r2SCAN+rVV10 with HSE06 band edges predicts that 1L-MoSi2N4/1L-MgAl2S4 (remark: this method failed a lab check: barrier for holes) has a valence band offset Ev(MgAl2S4) − Ev(MoSi2N4) of 0.0578 eV.